First-principles data

crystal & symmetry & functional & result \\
\hline
Ni$_4$Sb$_3$Se$_5$ & R3 & r²SCAN & stiffness coefficient c$_{11}$ 158 GPa; stiffness coefficient c$_{12}$ 56.1 GPa; stiffness coefficient c$_{13}$ 72.5 GPa; stiffness coefficient c$_{33}$ 153 GPa; stiffness coefficient c$_{44}$ 57.4 GPa; stiffness coefficient c$_{14}$ 6.2 GPa \\
CaCoSi$_2$O$_6$ pyroxene & - & r²SCAN+U & stiffness coefficient c$_{46}$ 1.9 GPa \\
Sc$_3$Pt$_4$Al$_7$ & C2/m & r²SCAN & stiffness coefficient c$_{11}$ 196 GPa; stiffness coefficient c$_{12}$ 103 GPa; stiffness coefficient c$_{13}$ 82.6 GPa; stiffness coefficient c$_{22}$ 216 GPa; stiffness coefficient c$_{23}$ 112 GPa; stiffness coefficient c$_{33}$ 182 GPa \\
La2PdPtSn4 & Pm & r²SCAN & stiffness coefficient c$_{11}$ 105 GPa; stiffness coefficient c$_{12}$ 51.1 GPa; stiffness coefficient c$_{13}$ 71.1 GPa; stiffness coefficient c$_{22}$ 126 GPa; stiffness coefficient c$_{23}$ 79.1 GPa; stiffness coefficient c$_{33}$ 134 GPa \\
Gd$_{11}$Y$_5$O$_{24}$ & C2 & r²SCAN & stiffness coefficient c$_{46}$ -0.1 GPa \\
thallium(I) chlorate & R3m & r²SCAN & stiffness coefficient c$_{11}$ 45.0 GPa; stiffness coefficient c$_{12}$ 19.9 GPa; stiffness coefficient c$_{13}$ 18.0 GPa; stiffness coefficient c$_{33}$ 23.4 GPa; stiffness coefficient c$_{44}$ 12.1 GPa; stiffness coefficient c$_{14}$ -1.0 GPa \\
La$_3$Sn$_7$ & Cmmm & r²SCAN & stiffness coefficient c$_{11}$ 101 GPa; stiffness coefficient c$_{12}$ 40.5 GPa; stiffness coefficient c$_{13}$ 43.6 GPa; stiffness coefficient c$_{22}$ 63.6 GPa; stiffness coefficient c$_{23}$ 41.0 GPa; stiffness coefficient c$_{33}$ 92.1 GPa \\
Zr$_3$AlN & Cmcm & r²SCAN & stiffness coefficient c$_{11}$ 276 GPa; stiffness coefficient c$_{12}$ 97.4 GPa; stiffness coefficient c$_{13}$ 91.6 GPa; stiffness coefficient c$_{22}$ 225 GPa; stiffness coefficient c$_{23}$ 88.0 GPa; stiffness coefficient c$_{33}$ 263 GPa \\
Sr$_2$Cu$_5$Zn$_5$ & Pmmm & r²SCAN & stiffness coefficient c$_{44}$ 28.5 GPa; stiffness coefficient c$_{55}$ 37.4 GPa; stiffness coefficient c$_{66}$ 44.4 GPa \\
Sr2Pd4Zn5 & Fmmm & r²SCAN & stiffness coefficient c$_{44}$ 34.9 GPa; stiffness coefficient c$_{55}$ 48.5 GPa; stiffness coefficient c$_{66}$ 33.8 GPa \\
PdSb$_2$O$_6$ & P4$_2$/mnm & r²SCAN & stiffness coefficient c$_{11}$ 240 GPa; stiffness coefficient c$_{12}$ 175 GPa; stiffness coefficient c$_{13}$ 139 GPa; stiffness coefficient c$_{33}$ 404 GPa; stiffness coefficient c$_{44}$ 73.1 GPa; stiffness coefficient c$_{66}$ 184 GPa \\
YRhPt & Imma & r²SCAN & stiffness coefficient c$_{44}$ 84.7 GPa; stiffness coefficient c$_{55}$ 89.4 GPa; stiffness coefficient c$_{66}$ 55.0 GPa \\